Computed values

Compound; Symmetry; Theory; Effective mass of electrons [m0]
GeBr₂; P6₃mc, hexagonal; HSE06; 0.37
FrNa₂NbS₄; I4̄2m, tetragonal; r²SCAN+rVV10; 1.20